1. orthorhombic magnesium selenate (MgSeO4) [Cmcm], Cl at the O position, site 8f at 0 0.24 0.04, in equilibrium with the phases into which the crystal would decompose: r2SCAN with HSE06 band edges defect formation energy of the +1 charge state for EF at the valence band edge 0.78 eV, defect formation energy of the 0 charge state for EF at the valence band edge 3.46 eV, defect formation energy of the -1 charge state for EF at the valence band edge 6.57 eV
2. GaAlP2 [P-4m2], P on Ga's site, in the growth that favours it most: r2SCAN with HSE06 band edges defect formation energy of the +2 charge state for EF at the valence band edge -0.49 eV, defect formation energy of the +1 charge state for EF at the valence band edge 0.55 eV, defect formation energy of the 0 charge state for EF at the valence band edge 1.94 eV, defect formation energy of the -1 charge state for EF at the valence band edge 4.05 eV, defect formation energy of the -2 charge state for EF at the valence band edge 6.60 eV